First-principles data

formula  space group  method  result
YFeCrO5  P21/c  r2SCAN+U  energy above hull (E_hull) 10 meV atom⁻¹; theoretical density 5.15 g/cm^3
Ca2Bi  I4/mmm  r2SCAN+rVV10  average phonon frequency 121 cm-1; Debye temperature from the mean phonon frequency 232 K; maximum phonon gap width Δω_max 0 cm-1; ZPVE 22.4 meV atom⁻¹; specific isochoric heat capacity c_v at T = 298 K 0.250 J/g·K